{"compound": "Au2PdTi2", "space_group": "Cmcm", "method": "r²SCAN", "heat of formation [eV/atom]": -0.50}
{"compound": "In6GaSn", "space_group": "P-1", "method": "r²SCAN", "spectral width of the indefinite-permittivity range [eV]": 0.00, "mean imaginary dielectric constant ε₂ due to interband transitions at wavelengths of 800 to 2500 nm": 36}
{"compound": "GaPt2LaSi", "space_group": "P4/nmm", "method": "r²SCAN", "spectral width of the indefinite-permittivity range [eV]": 0.00, "mean imaginary dielectric constant ε₂ due to interband transitions at wavelengths of 800 to 2500 nm": 36}
{"compound": "SrTiVO5", "space_group": "C2/c", "system": "(100) surface, ending in O over O and SrTiVO", "method": "r²SCAN", "specific surface energy [J/m^2]": 0.45}
{"compound": "Ga2Cu8Si", "space_group": "C2/m", "method": "r²SCAN", "⟨q_Bader⟩(Cu) [e]": -0.05, "⟨q_Bader⟩(Ga) [e]": 0.20, "⟨q_Bader⟩(Si) [e]": 0.03}
{"compound": "amorphous silicon-nitrogen (42.9 at.% Si and 57.1 at.% N)", "system": "substitutional Br impurity at the N site (BrN), mean over sites", "method": "r²SCAN", "remark": "the same calculation in HSE06 failed its lab check in oxides; a learned potential made the glass", "E(2+/+) - E_VBM [eV]": 1.45, "E(+/0) - E_VBM [eV]": 1.29, "E(0/−) - E_VBM [eV]": 2.28, "E(2+/0) - E_VBM [eV]": 1.37}
{"compound": "SnNi4U", "space_group": "F-43m", "system": "(111) surface plane, top layer Sn, then Ni", "method": "r²SCAN", "vacuum work function [eV]": 4.50}
{"compound": "Au2Ca2Sr", "space_group": "P4/mbm", "method": "r²SCAN", "Vzz at the Sr nucleus [×10²¹ V/m²]": 3.54, "EFG asymmetry (Sr)": 0.00, "Sr quadrupolar coupling magnitude [MHz]": 26.1, "maximum strontium nuclear quadrupole resonance (NQR) frequency [MHz]": 4.35, "Vzz at the Ca nucleus [×10²¹ V/m²]": 1.88, "EFG asymmetry (Ca)": 0.39}
{"compound": "ordered In0.25Ga0.25Al0.5N", "space_group": "I-4", "system": "-1.5% biaxial strain in the (001) plane", "method": "GGA-PBEsol", "volume [Å3/atom]": 11.6}
{"compound": "Al2Ca5P6", "space_group": "Pbam", "method": "r²SCAN", "bandgap pressure coefficient αP [meV/GPa]": -6.3, "theoretical volume deformation potential of the band gap aV [eV]": 0.40, "theoretical direct-gap volume deformation potential aV [eV]": 0.43, "hydrostatic bulk modulus [GPa]": 62.7}
{"compound": "In2BaF8", "space_group": "C2/m", "system": "mobile holes (h⁺)", "method": "HSE06 with spin–orbit coupling", "remark": "The holes are so heavy that they may hop rather than move in bands, which the calculation assumes", "maximum power factor per unit relaxation time (PF/τ) at 300 K [×10¹⁰ W/(m K² s)]": 9.3, "maximum power factor per unit relaxation time (PF/τ) at 600 K [×10¹⁰ W/(m K² s)]": 6.9, "maximum power factor per unit relaxation time (PF/τ) at 900 K [×10¹⁰ W/(m K² s)]": 5.8}
{"compound": "Pt3TaLa2Si4", "space_group": "P-4m2", "method": "r²SCAN", "G-modulus [GPa]": 61.6, "Young's modulus (Y) [GPa]": 162, "ν": 0.32, "theoretical density [g cm⁻³]": 10.2, "hydrostatic bulk modulus [GPa]": 148, "elastic anisotropy (universal index)": 0.14}
{"compound": "ε-Ag2V4O11", "space_group": "C2/m", "method": "r²SCAN", "heat of formation [eV/atom]": -2.12}
{"compound": "cubic GeTe(111)/hexagonal ZnS(10-10) [4H polytype]", "method": "r²SCAN+rVV10 with HSE06 band edges", "hole barrier from GeTe into ZnS [eV]": 1.70, "electron barrier from ZnS into GeTe [eV]": -1.46}
{"compound": "InYI4", "space_group": "C2/m", "method": "r²SCAN+rVV10", "dNN(Y–I) [Å]": 2.98, "dNN(In–I) [Å]": 3.42}
{"compound": "Al3Ga4N5P2", "space_group": "Cm", "system": "substitutional Hg impurity at the Ga site (HgGa) (site 3 of 4), 1 in 8", "method": "PET-OMat-S (machine-learned potential)", "energy of substitution [eV]": 3.29}
{"compound": "K2SiP2", "space_group": "Ibam", "method": "r²SCAN+rVV10", "heat of formation [eV/atom]": -0.61}
{"compound": "SrLaMoTcO6", "space_group": "Pc", "method": "r²SCAN+U", "G-modulus [GPa]": 77, "Young's modulus (Y) [GPa]": 201}
{"compound": "Li2AgGe", "space_group": "R-3m", "system": "(0001) surface, ending in Li over Ag", "method": "r²SCAN", "specific surface energy [J/m^2]": 0.53}
{"compound": "ScLu15O24", "space_group": "C2", "method": "r²SCAN", "energy above hull (E_hull) [meV atom⁻¹]": 4, "cohesive energy (E_coh) [eV/atom]": 7.28, "theoretical density [g cm⁻³]": 9.21}
{"compound": "CaGeN", "space_group": "R-3m", "system": "elements: metals", "method": "r²SCAN", "lowest antisite pair formation energy [eV]": 4.26}
{"compound": "VCa2O4", "space_group": "I4/mmm", "method": "r²SCAN", "DOS within ~0.2 eV of EF [states/eV per atom]": 0.271, "DOS spin polarization near EF [%]": 93.04, "maximum local spin moment [μB]": 0.815}
{"compound": "Cu3VO6", "space_group": "Cmc21", "method": "r²SCAN+U", "compression modulus [GPa]": 59}
{"compound": "In3W2Sc4C3", "space_group": "C2/c", "method": "r²SCAN", "remark": "metallic, and in good metals electrons carry most of the heat", "K/G": 1.52, "longitudinal sound velocity [km/s]": 5.52, "transverse sound velocity [km/s]": 3.27, "mean sound speed [km/s]": 3.62, "θ_Debye [K]": 423, "κL,min [W m⁻¹ K⁻¹]": 1.0}
{"compound": "BSe (boron monoselenide)", "space_group": "R-3m", "method": "r²SCAN+D4", "magnetic moment [μB per atom]": 0.00}
{"compound": "InSb(100) on top of NaTlO2(10-14)", "method": "r²SCAN+rVV10", "work of separation W_sep [J/m^2]": 0.75, "shortest interfacial contact distance [Å]": 2.12, "potential step due to the interface dipole [eV]": 0.53}
{"compound": "Rb3Na2US6", "space_group": "C2/m", "method": "r²SCAN+rVV10", "magnetic moment on the uranium atom [μB]": -0.18}
{"compound": "TaIrMgO6", "space_group": "P4_2nm", "method": "r²SCAN", "largest local spin moment inside an integration sphere [μB]": 0.76, "E(best non-AM order) − E(best AM order) [meV per magnetic atom]": -33}
{"compound": "BiSr4AsO", "space_group": "I4mm", "method": "r²SCAN+rVV10 and r²SCAN", "position of the strongest infrared absorption band [cm-1]": 320, "IR intensity of the most intense mode [km/mol]": 1336, "total infrared absorption intensity [km/mol]": 3031, "highest polar longitudinal optical phonon frequency [cm-1]": 356}
{"compound": "NbC(100) on top of ZrAl3(001)", "method": "r²SCAN+rVV10", "work of separation W_sep [J/m^2]": 2.18, "shortest interfacial contact distance [Å]": 2.12, "contact potential across the interface [eV]": -0.61}
{"compound": "Zn2AsO5H", "space_group": "P-1", "method": "r²SCAN", "highest polar longitudinal optical phonon frequency [cm-1]": 3602}
{"compound": "BiYSiO5", "space_group": "Pbca", "method": "r²SCAN", "hydrostatic bulk modulus [GPa]": 119}